crystal & space group & functional & result \\
\hline
HgBe2S2Te & P3m1 & PET-OMAD-S (machine-learned potential) & unit cell volume (Z = 2) 236.2 Å³; volume per atom 19.68 Å³ \\
AlSb & R-3m & revTPSS & unit-cell volume (hexagonal axes) 132.2 Å³; number of atoms in the cell 6 \\